r2SCAN meta-GGA run on tetragonal Nb4N5 (#87) finished: shear modulus G = 171 GPa, Young's modulus of elasticity = 428 GPa, Poisson's ratio = 0.25, volumetric mass density = 7.24 g/cm³, incompressibility K = 288 GPa, A^U = 0.44
r2SCAN meta-GGA run on fluorite CaF2, sodium–vacancy complex (Na_Ca–V_Ca) finished: Eb for Na_Ca′ + V_Ca′ → (Na_Ca–V_Ca)′′ (> 0 is attractive) = -0.20 eV
r²SCAN+rVV10 run on triclinic C12H8AgN3O3S (#2) finished: ΔEf = -0.04 eV per atom
r²SCAN+rVV10 run on rhombohedral Tl2CaO2 (#166) finished: phonon free energy Fph(50 K) = 35 meV atom⁻¹, phonon free energy Fph(100 K) = 30 meV atom⁻¹, phonon free energy Fph(200 K) = 9 meV atom⁻¹, phonon free energy Fph(298 K) = -21 meV atom⁻¹, phonon free energy Fph(600 K) = -157 meV atom⁻¹, phonon free energy Fph(1000 K) = -396 meV atom⁻¹